Simulation summary

Rh3Zn (Imm2), +1.5% biaxial strain in the (100) plane, other dimensions held by DFT (r2SCAN) (remark: doubtful) => E(ε) − E(0) 9.878 meV atom⁻¹
BN (P6̄m2), uniaxially strained by +1% along [11̄00] by rev-vdW-DF2 => E(ε) − E(0) 2.232 meV atom⁻¹, uniaxial tensile stress (negative in compression) 8.293 GPa
Ti₂Ge₅C₇ (R3m), under biaxial strain of -1.2% in the (0001) plane by DFT (r2SCAN) => E(ε) − E(0) 4.847 meV atom⁻¹, average in-plane stress (σxx + σyy)/2 (tensile > 0) -5.378 GPa
PbTi₂SnO₆ (Amm2), uniaxially strained by -1.5% along [100] by DFT (r2SCAN) => E(ε) − E(0) 1.098 meV atom⁻¹, uniaxial tensile stress (negative in compression) -1.840 GPa